* BiSb3S4F4 (space group No. 6): r2SCAN+D3(BJ) unit-cell volume 224.1 Å³, number of formula units Z 1
* ScPd (space group Pm-3m): PBE unit-cell volume 36.42 Å³, number of atoms in the cell 2, volume per atom 18.21 Å³
* Ba4P2O (space group No. 64): r2SCAN+D3(BJ)-ATM unit-cell volume 881.7 Å³, number of formula units Z 4
* PrCd3 (space group No. 225): r2SCAN unit-cell volume 386.7 Å³, number of atoms in the cell 16
* LiF (space group P-6m2): r2SCAN unit-cell volume (12 atoms) 95.64 Å³, volume per atom 7.970 Å³
* Ca3SbN (space group No. 194): r2SCAN unit-cell volume 1833 Å³, number of formula units Z 16, volume per atom 22.91 Å³
* Sb2Te (space group No. 129): rVV10 unit-cell volume (Z = 2) 196.7 Å³
* ZnAs2O4 (space group No. 135): r2SCAN+rVV10 unit-cell volume 392.0 Å³, number of atoms in the cell 28, volume per atom 14.00 Å³
* schafarzikite-type ZnSb2O4: r2SCAN+rVV10 unit-cell volume (Z = 4) 425.3 Å³
* Ti6Al2C (space group No. 225): mBEEF unit-cell volume (Z = 4) 551.0 Å³
* V4MnNi15 (space group No. 123): r2SCAN unit-cell volume (Z = 1) 219.8 Å³, volume per atom 10.99 Å³
* GaZr3N5 (space group C2/m): r2SCAN unit-cell volume (72 atoms) 899.3 Å³
* C8H6N2O2Te4 (space group No. 2): r2SCAN+D3(BJ) unit-cell volume 320.2 Å³, number of atoms in the cell 22, volume per atom 14.56 Å³
* Cu2Sn (space group Fm-3m): LDA unit-cell volume (Z = 4) 204.5 Å³, volume per atom 17.04 Å³
* Ca2CuGa (space group No. 225): PBEsol unit-cell volume (Z = 4) 359.6 Å³
* Ti2AlO (space group P63/mmc): r2SCAN unit-cell volume 102.4 Å³, number of formula units Z 2, volume per atom 12.80 Å³
* FeMn2CSn (space group No. 123): SevenNet-0 (machine-learned potential) unit-cell volume (Z = 1) 59.56 Å³, volume per atom 11.91 Å³
* rock-salt GaP (space group Fm-3m): PBEsol unit-cell volume 131.9 Å³, number of formula units Z 4
* AgCuAl (space group No. 187): r2SCAN+D3(BJ) unit-cell volume 42.81 Å³, number of atoms in the cell 3
* CuAu-ordered InGaSb2: PBEsol unit-cell volume 126.1 Å³, number of formula units Z 1
* Sc3Be2Si2As (space group P-6m2): r2SCAN+rVV10 unit-cell volume 132.1 Å³, number of atoms in the cell 8
* CaTe (space group No. 194): PBEsol unit-cell volume (Z = 2) 154.4 Å³
* In2AlSb3 (space group No. 139): PBEsol unit-cell volume (Z = 2) 312.3 Å³
* A15 Nb3Sn: r2SCAN, at 300 K with vibrations unit-cell volume (Z = 2) 150.3 Å³
* HfTaNbC3 (space group No. 44): PET-MAD-S 1.6 (machine-learned potential) unit-cell volume 138.0 Å³, number of atoms in the cell 12, volume per atom 11.50 Å³
* AgLa3Y2 (space group No. 123): SevenNet-0 (machine-learned potential) unit-cell volume 198.3 Å³, number of atoms in the cell 6
* Hf3Cu4Ge2 (space group No. 189): r2SCAN unit-cell volume 138.0 Å³, number of atoms in the cell 9
* ScCuOSe (space group No. 166): SevenNet-0 (machine-learned potential) unit-cell volume (hexagonal axes, Z = 6) 365.7 Å³
* Ti4AlC2As (space group No. 187): PBEsol unit-cell volume (8 atoms) 106.3 Å³
* Sc3SiC (space group Pm-3m): TPSS unit-cell volume 86.53 Å³, number of formula units Z 1
* Hg2SeS (space group No. 12): PBEsol unit-cell volume 366.0 Å³, number of atoms in the cell 16, volume per atom 22.88 Å³
* BeSnN2 (space group No. 33): r2SCAN unit-cell volume 175.0 Å³, number of atoms in the cell 16, volume per atom 10.94 Å³